DFT results

Q: What does r2SCAN+D4 give for NbS2Cl2 (C2/m)?
A: The cell volume (20 atoms) is 440.4 Å³.

Q: What does PET-OMat-S (machine-learned potential) give for Sb2AlAs3 (I-4m2)?
A: The cell volume (12 atoms) is 356.3 Å³.

Q: What does r2SCAN+rVV10 give for ordered CaTe0.5S0.5 (P63/mmc)?
A: The cell volume (8 atoms) is 217.8 Å³ and the volume per atom is 27.22 Å³.

Q: What does r2SCAN give for MgPdAu6 (I4/mmm)?
A: The cell volume is 272.5 Å³ and the number of atoms in the cell is 16.

Q: What does r2SCAN+rVV10 give for Rb2BiCl3F2 (P21/m)?
A: The cell volume (16 atoms) is 412.6 Å³.

Q: What does PBEsol give for TiTaNb2N4 (P4mm)?
A: The cell volume is 81.82 Å³ and the number of formula units Z is 1.

Task: estimate the r2SCAN+rVV10 result for CdZn3S4 (I-42m).
Answer: cell volume 330.1 Å³ and number of atoms in the cell 16

Task: estimate the r2SCAN result for ScZrZn2 (Amm2).
Answer: cell volume (Z = 2) 150.8 Å³ and volume per atom 18.84 Å³

Task: estimate the MS-B86bl result for NbPd2Pt (P4/mmm).
Answer: cell volume (Z = 1) 61.07 Å³

Q: What does r2SCAN+rVV10 give for cubic Ba2BiTaO6?
A: The cell volume (Z = 4) is 631.1 Å³ and the volume per atom is 15.78 Å³.

Q: What does r2SCAN give for YZnAsO (P63mc)?
A: The cell volume is 141.5 Å³ and the number of atoms in the cell is 8.

Q: What does HSE06 give for davidlloydite (Zn3(AsO4)2·4H2O)?
A: The cell volume is 250.5 Å³ and the number of atoms in the cell is 25.

Task: estimate the PET-OMat-S (machine-learned potential) result for CuAgAl2S3Te (Cm).
Answer: cell volume (16 atoms) 352.3 Å³

Task: estimate the PET-OMat-S (machine-learned potential) result for ScVB2O6 (R-3).
Answer: cell volume (hexagonal axes) 295.6 Å³, number of atoms in the cell 30 and volume per atom 9.853 Å³

Q: What does SevenNet-l3i5 (machine-learned potential) give for Zr2Co3Ni (R-3m)?
A: The cell volume (hexagonal axes) is 249.0 Å³ and the number of formula units Z is 3.

Task: estimate the r2SCAN result for KLaHfO4 (P4/nmm).
Answer: cell volume (Z = 2) 218.8 Å³ and volume per atom 15.63 Å³

Task: estimate the r2SCAN result for SrSn2 (I41/amd).
Answer: cell volume (Z = 4) 397.8 Å³

Task: estimate the PET-OMat-S (machine-learned potential) result for AlGaN2 (Pmc21).
Answer: cell volume (8 atoms) 89.43 Å³ and volume per atom 11.18 Å³

Task: estimate the HSEsol result for zinc-blende CdTe (F-43m).
Answer: cell volume (8 atoms) 271.7 Å³

Task: estimate the PBEsol result for Ta2Nb2C3 (C2/m).
Answer: cell volume 171.6 Å³ and number of formula units Z 2

Task: estimate the r2SCAN+rVV10 result for CsBaTa6Cl18 (P-31c).
Answer: cell volume 1310 Å³ and number of atoms in the cell 52

Task: estimate the r2SCAN+rVV10 result for AgZn2InTe4 (I-42m).
Answer: cell volume 490.9 Å³ and number of formula units Z 2

Task: estimate the SevenNet-0 (machine-learned potential) result for PtPdGeSi (Pm).
Answer: cell volume 128.0 Å³ and number of atoms in the cell 8

Task: estimate the r2SCAN+rVV10 result for LiThBr5 (C2/c).
Answer: cell volume 1002 Å³ and number of formula units Z 4